## monoclinic VU2K2Se6 (space group C2/m)
r2SCAN+rVV10 results
cell volume V: 648.1 Å³
number of atoms in the cell: 22

## trigonal Nb2Li2Se3Te (space group P3m1)
MS-PBEl results
cell volume V: 154.4 Å³
number of formula units Z: 1
volume per atom: 19.31 Å³

## orthorhombic Sn2PtPd (space group Pmn21)
HSE06 results
unit-cell volume (Z = 2): 154.8 Å³

## orthorhombic PtLa4SeS2 (space group Cmmm)
r²SCAN results
unit cell volume: 435.9 Å³
number of atoms in the cell: 16
volume per atom: 27.24 Å³

## monoclinic PtRh3Ge4 (space group Pm)
r²SCAN results
conventional cell volume: 123.4 Å³
number of formula units Z: 1

## cubic ZrPbSr2O6 (space group Fm-3m)
GGA-PBEsol results
unit cell volume (Z = 4): 578.5 Å³
volume per atom: 14.46 Å³

## orthorhombic Rh2UB2C (space group Fmmm)
PET-OMat-S (machine-learned potential) results
unit cell volume (24 atoms): 295.0 Å³

## trigonal ZrHf2SeTe5 (space group P3m1)
LDA results
unit cell volume: 240.4 Å³
number of atoms in the cell: 9

## monoclinic Zr4P2SeS3 (space group Pm)
rVV10 results
cell volume V: 217.4 Å³
number of formula units Z: 1

## hexagonal NiBaS3 (space group P63/mmc)
PET-OMAD-S (machine-learned potential) results
unit-cell volume (10 atoms): 203.3 Å³

## monoclinic Cr2MnNa3Se6 (space group C2/m)
r²SCAN results
volume of the conventional unit cell: 503.3 Å³
number of atoms in the cell: 24
volume per atom: 20.97 Å³

## Ga2Al3P2As3 (space group Cm)
GGA-PBEsol results
volume of the conventional unit cell (20 atoms): 435.6 Å³

## cubic FeN (space group F-43m)
r²SCAN results
conventional cell volume (8 atoms): 87.52 Å³

## sphalerite-type CdSe
GGA-PBEsol results
cell volume V (8 atoms): 224.0 Å³

## Y3Mg3Ir2Ag (space group P-62m)
r²SCAN results
volume of the conventional unit cell (Z = 1): 191.3 Å³
volume per atom: 21.26 Å³

## tetragonal ZnY4S3 (space group I4/mmm)
r²SCAN results
unit cell volume: 353.6 Å³
number of formula units Z: 2
volume per atom: 22.10 Å³

## NbRu2In (space group Fm-3m)
GGA-PBEsol results
volume of the unit cell: 250.6 Å³
number of atoms in the cell: 16

## cubic Ta2AgRbO6 (space group Fm-3m)
r²SCAN results
conventional cell volume: 510.0 Å³
number of atoms in the cell: 40

## trigonal AlRuSrO6 (space group P312)
GGA-PBEsol results
unit cell volume (Z = 1): 116.0 Å³

## V2Co3 (space group Cmcm)
HSE06 results
volume of the conventional unit cell: 222.0 Å³
number of formula units Z: 4
volume per atom: 11.10 Å³

## InMo3SeS2 (space group Pm)
r2SCAN+rVV10 results
unit-cell volume: 289.5 Å³
number of formula units Z: 2

## orthorhombic LuSeO3Cl (space group Pnma)
MACE-MPA-0 (machine-learned potential) results
cell volume (24 atoms): 439.6 Å³

## Li3Zr3PdPt2Ga3 (space group Imm2)
MS-B86bl results
cell volume (Z = 2): 375.9 Å³

## monoclinic Ti3CsO6 (space group C2/m)
r²SCAN results
cell volume: 589.6 Å³
number of atoms in the cell: 40
volume per atom: 14.74 Å³

## monoclinic TaCa4SbN6 (space group C2)
GGA-PBEsol results
volume of the conventional unit cell (Z = 2): 371.1 Å³

## GaAl3B2P6 (space group P3m1)
r2SCAN+D3(BJ) results
unit cell volume: 207.6 Å³
number of atoms in the cell: 12

## tetragonal BiIn (space group P4/nmm)
GGA-PBEsol results
unit cell volume (4 atoms): 117.1 Å³

## AgInSTe (space group Cc)
MACE-MPA-0+D3(BJ) (machine-learned potential) results
unit cell volume (16 atoms): 456.7 Å³

## Na2Au (space group I4/mcm)
PET-MAD-S 1.6 (machine-learned potential) results
unit-cell volume (Z = 4): 297.4 Å³

## tetragonal PbMoHf2 (space group P4/mmm)
PET-OMat-S (machine-learned potential) results
remark: doubtful: it relaxed to a cell whose proportions differ from the given one's by over 8%
unit cell volume (Z = 1): 84.14 Å³

## rhombohedral GaInS3 (space group R32)
PET-MAD-S 1.6 (machine-learned potential) results
conventional cell volume (hexagonal axes): 605.1 Å³
number of atoms in the cell: 30
volume per atom: 20.17 Å³

## tetragonal ordered MnIn0.5Ga0.5 (space group P4/mmm)
LDA results
unit cell volume: 55.74 Å³
number of atoms in the cell: 4